Q: What does r2SCAN give for La12Mn2Ag3Zn2 (space group Immm)?
A: The ρ_calc is 6.46 g/cc, the cohesive energy (E_coh) is 3.51 eV atom⁻¹ and the density of states at the Fermi energy is 1.016 per eV per atom.

Task: estimate the DD-r²SCANH with spin-orbit coupling result for Ba2NBr (space group P-3m1).
Answer: excess of the smallest direct bandgap over the fundamental bandgap at the DD-r2SCANH level 0.00 eV

Task: estimate the r2SCAN result for NaCa2N (space group P-3m1).
Answer: net magnetic moment μ 0.0 μB/atom

Q: What does GW (G₀W₀@PBE) give for rock-salt CaSe (space group Fm-3m) (at 4 GPa)?
A: The computed energy band gap is 3.3 eV.
Measurements on CaSe (NaCl structure, Fm-3m) at ambient pressure find a band gap of 3.85 eV (2 K, indirect, X-Gamma).

Q: What does r2SCAN give for Sn2CuIn (space group P-6m2) (remark: doubtful)?
A: The Fermi-surface average of vF is 10.99 10⁵ m/s.

Task: estimate the r²SCAN+rVV10 result for RuPS (space group P21/c).
Answer: O2 uptake by weight in the first reaction step 16.2 %

Q: What does r²SCAN+rVV10 give for 2H-NbS2 (space group P63/mmc)?
A: The computed energy band gap is 0.0 eV.
Measurements on it find a band gap of 0 eV (2H, a metal, no gap).

Task: estimate the r2SCAN result for filled β-cristobalite-type CsTaN2 (remark: without LO-TO splitting).
Answer: highest phonon wavenumber at q = 0 (without LO–TO splitting) 1123 cm⁻¹

Task: estimate the PBE result for ZrSb (space group Fm-3m).
Answer: computed energy band gap 0.0 eV

Task: estimate the r2SCAN result for an ultrathin sheet of ordered Zr0.5Ti0.5Se2 (space group P2/m) (3 ML) (remark: doubtful: it includes the strain energy of another functional's geometry).
Answer: energy of cleavage 0.0 J/m²

Task: estimate the PBE result for MnSbO4 (space group I41md).
Answer: ρ_calc 5.81 g/cc, E_compound − E_competing phases 31 meV/atom, cohesive energy (E_coh) 4.64 eV atom⁻¹ and density of states at the Fermi energy 0.10 per eV per atom

Task: estimate the r2SCAN result for VTcBC (space group Cmcm).
Answer: formation energy from the elements -0.5 eV atom⁻¹